Simulation summary

At the r²SCAN level, BaNb2Co2As4 [Imma] (remark: the magnetic order is undecided) shows a net magnetic moment μ of 0.3 μ_B/atom.

At the r²SCAN level, AlAg2La6 [Immm] shows a net magnetic moment μ of 0.0 μ_B/atom.

According to r2SCAN+U, quadruple perovskite Ti4Cu3SrO12 has a net magnetic moment μ of 0.0 μ_B/atom.

According to r²SCAN, Re2WTi [Fm-3m] has a net magnetic moment μ of 0.0 μ_B/atom.